AgCu2AsSe3S in Cm / r2SCAN / E_mix (ref. AgCu2AsS4 and AgCu2AsSe4, both I-42m): 2.381 meV atom⁻¹